Compound & Space group & System & Theory & Result \\
\hline
ordered Hg0.75Zn0.25Te (100) & I-42m & film thickness 12.8 Å & DFT (PBEsol) & computed electronic band gap 0.98 eV \\
Nb4Pt3Rh & C2/m & - & DFT (r2SCAN) & C44 170 GPa; C55 126 GPa; C66 153 GPa; C15 5.6 GPa; C25 -30.1 GPa; C35 40.6 GPa \\
Y2Pt4Ga3Sn & P-4m2 & - & DFT (r2SCAN) & electric field gradient Vzz at Y 5.15 ×10²¹ V/m²; Y quadrupolar asymmetry parameter ηQ 0.11; electric field gradient Vzz at Sn -7.76 ×10²¹ V/m²; Sn quadrupolar asymmetry parameter ηQ 0.00 \\
La2Ni10Rh2Y3 & Imm2 & - & DFT (PBEsol) & ρ 8.20 g/cm³; decomposition energy ΔEd (compound minus competing phases) 58 meV atom⁻¹; density of states at the Fermi level 1.12 per eV per atom \\
vanadium ditelluride (VTe2) & Pnnm & with the lattice vectors of MnTe2 & PBEsol+DMFT & largest long-lived d-shell local moment in the paramagnetic state 1.719 μ_B; largest equal-time local magnetic moment of any d shell 2.439 μ_B \\
AcO6RbSe2 & Cc & - & DFT (r2SCAN) & formation energy -1.93 eV per atom \\
yttrium molybdate (Y2Mo3O12) & P-42_1m & Eu_Y center, growth conditions giving the lowest defect formation energy & r2SCAN with HSE06 band edges & formation energy at the VBM for charge state +2 0.54 eV; formation energy at the VBM for charge state +1 0.23 eV; formation energy at the VBM for charge state 0 0.06 eV; formation energy at the VBM for charge state -1 3.69 eV \\
Tl3La2AcS6 & C2/m & - & r2SCAN+rVV10 & electric field gradient Vzz at La 5.22 ×10²¹ V/m²; La quadrupolar asymmetry parameter ηQ 0.07; magnitude of CQ(La) 26.0 MHz; highest-frequency La NQR line 5.57 MHz; electric field gradient Vzz at Ac 15.7 ×10²¹ V/m²; Ac quadrupolar asymmetry parameter ηQ 0.11 \\
GaAs0.125P0.875/In0.3125Al0.5625Ga0.125P on GaAs(110) & - & - & HSE06 with spin–orbit coupling & conduction band offset of In0.3125Al0.5625Ga0.125P with respect to GaAs0.125P0.875 -0.0185 eV; valence band offset of GaAs0.125P0.875 with respect to In0.3125Al0.5625Ga0.125P 0.468 eV; computed energy gap of GaAs0.125P0.875 1.72 eV; computed energy gap of In0.3125Al0.5625Ga0.125P 2.17 eV \\
FeSe2(010)/InSb(100) junction & - & - & r2SCAN+rVV10 & minimum atom–atom distance between film and substrate 2.50 Å \\
Cu7Ge & Fm-3m & interstitial B & DFT (r2SCAN) & change in cell volume induced by one extra boron atom 10.6 Å3; net cell magnetic moment change ΔM for one added B atom 0.00 μ_B \\
FNSi & Pmn2_1 & n-type carriers & HSE06 with spin–orbit coupling & highest power factor normalised by the relaxation time at 300 K 17 ×10¹⁰ W/(m K² s); highest power factor normalised by the relaxation time at 600 K 41 ×10¹⁰ W/(m K² s); highest power factor normalised by the relaxation time at 900 K 61 ×10¹⁰ W/(m K² s) \\
FMnO & P4_12_12 & - & r2SCAN+U & Mn 3d orbital occupancy per atom 4.8; occupied Mn 3d band centre relative to the VBM -3.49 eV; O 2p orbital occupancy per atom 5.1; occupied O 2p band centre relative to the VBM -2.91 eV; F 2p orbital occupancy per atom 5.7; occupied F 2p band centre relative to the VBM -4.82 eV \\
Ag10SrY & Pmmm & - & DFT (r2SCAN) & unscreened free-carrier plasma energy ħω_p 5.27 eV; minimum principal-axis bare plasma energy ħω_p,min 4.12 eV; energy of the lowest plasmon mode 7.73 eV; plasmonic quality factor −ε1/ε2 at 633 nm 1.9; solar absorptivity of the opaque material 23 %; fraction of daylight transmitted by a 10-nm-thick film 49 % \\
In4As3P & Pmm2 & at 600 K & r2SCAN+rVV10 & percentage ratio of third-order to harmonic forces under classical thermal sampling 25; four-phonon percentage of the total scattering rate of heat-carrying phonons 41; percentage of lattice thermal conductivity from wave-like tunnelling 1 \\
P4/mmm MnPd(001) on Fm-3m PbS(100) & - & - & r2SCAN+rVV10 & minimum atom–atom distance between film and substrate 2.52 Å; interface dipole potential 0.584 eV \\